Calculated properties

formula	space group	case	theory	remark	result
InGaP2(100) [P-4m2] [zincblende (110)]/SrTiO3(110) [Pm-3m]	-	-	r2SCAN+rVV10	-	work of separation W_sep 1.19 J m-2; shortest nearest-neighbour distance across the interface 2.21 Å; dipole-induced potential shift at the interface 1.11 eV
antifluorite K2PtCl6	Fm-3m	interstitial Pt	r2SCAN+rVV10 with HSE06 band edges	further charges may be stable	unpaired-electron count n_unp at a net charge of +4 0.00; unpaired-electron count n_unp at a net charge of +2 0.00; unpaired-electron count n_unp at a net charge of +1 1; unpaired-electron count n_unp at a net charge of 0 0.00; unpaired-electron count n_unp at a net charge of -1 1
K2CoWO2(PO4)2	P41212	-	r2SCAN+U	-	net spin moment 0.00 μ_B/atom
geikielite (MgTiO3)	-	Al_Mg center	r2SCAN with HSE06 band edges	further charges may be stable	PL band width W(300 K) for hole capture by the 0 state 0.64 eV
copper cobalt oxide (Cu2Co3O5)	P3m1	-	r2SCAN+U	-	largest atom-resolved magnetic moment 2.33 Bohr magnetons; magnetisation μ0M 0.00 T; magnetic energy difference ΔE = E_other − EFM (lowest-energy other order) -129 meV per magnetic atom
InSn2Bi	P4/mmm	-	HSE06	-	theoretical E_gap 0.00 eV
thallium chromium chloride (TlCrCl3)	Pnma	-	r2SCAN+U+rVV10	-	ΔE to next VB (same spin) 0.00 eV
Sn2Te5	C2/m	-	r2SCAN	-	K0 33 GPa
Ta7In intermetallic	Cmmm	-	r2SCAN	-	reflectance (λ = 450 nm) 51 %; reflectance (λ = 550 nm) 55 %; reflectance (λ = 633 nm) 58 %; reflectance (λ = 650 nm) 59 %
tantalum vanadium carbide (Ta2V2C3)	R-3m	(10-14) slab	r2SCAN	-	E_vac − EF 3.22 eV
ZrAgAl2 intermetallic	P4/mmm	-	PET-MAD-S 1.6 (machine-learned potential)	-	lowest ω_opt(Γ) (< 0 if imaginary) 101.9 cm^-1
Sc5Sn3Si	P63/mcm	-	r2SCAN	-	density of states at the Fermi level 0.54 per eV per atom
C4H12Cu3Mo2N2O10	P-1	-	r2SCAN+U+rVV10	-	shear modulus 25.8 GPa; elastic modulus 66.8 GPa; Poisson coefficient 0.29; density ρ 3.58 g/cm3; bulk modulus of elasticity 51.5 GPa; A^U 0.87
barium telluride (BaTe2)	Pnma	-	r2SCAN+rVV10	-	mean atomic volume 36.4 Å³ per atom
MgSnVO3F3	P21	temperature: 300	Boltzmann equation in the hybrid HSE06	-	average phonon linewidth-to-frequency ratio at 300 K from the Boltzmann transport equation with HSE06 1.40 %; off-diagonal share of the lattice thermal conductivity at 300 K in an HSE06 BTE calculation 5.74 %
CuBO2	I-42d	-	r2SCAN with HSE06 band edges	only lower bounds	p-type Fermi-level pinning energy relative to the valence band maximum -1.71 eV; n-type doping limit below the CBM 2.92 eV
Sr2ScNi9 intermetallic	R-3m	-	r2SCAN	-	n(Sc 3d) per atom summed over filled states 1.8; DOS-weighted average of E − EF over occupied Sc 3d states -2.44 eV; n(Ni 3d) per atom summed over filled states 8.9; DOS-weighted average of E − EF over occupied Ni 3d states -1.86 eV
sodium tin sulfide (Na4SnS4)	P-421c	-	r2SCAN	-	second-order elastic constant C11 42.3 GPa; second-order elastic constant C12 11.4 GPa; second-order elastic constant C13 17.3 GPa; second-order elastic constant C33 61.2 GPa; second-order elastic constant C44 8.0 GPa; second-order elastic constant C66 14.3 GPa
CaRuAl4 intermetallic	Pmma	99Ru Mössbauer spectroscopy	r2SCAN	-	Ru IS vs. Ru metal -0.18 mm/s; Ru quadrupole coupling constant 0.03 mm/s
calcium lanthanum silver selenide (CaLaAgSe3)	P21/m	-	r2SCAN	-	mean atomic volume 27.1 Å³ per atom
Sc4RuRh2 intermetallic	R-3m	-	r2SCAN	-	second-order elastic constant C11 165 GPa; second-order elastic constant C12 83.1 GPa; second-order elastic constant C13 98.4 GPa; second-order elastic constant C33 143 GPa; second-order elastic constant C44 51.2 GPa; second-order elastic constant C14 23.2 GPa
TiCu3	Pmmn	(100) surface, 8.5 Å film	r2SCAN	-	γ_surf 1.94 J m-2
Be2PN3	Cmc21	-	r2SCAN	-	energy above the hull (EAH) 0.0 meV/atom; atomisation energy per atom 5.39 eV atom⁻¹; density ρ 3.23 g/cm3
Ba4CaTe5	I4/mmm	+2.4% biaxial strain in the (110) plane, other dimensions held	r2SCAN	without LO-TO splitting	highest Γ-point phonon frequency 150 cm^-1